DFT results

1. AlIn6Sb7 (R3m): PET-OMAD-S (machine-learned potential) volume 34 Å³ per atom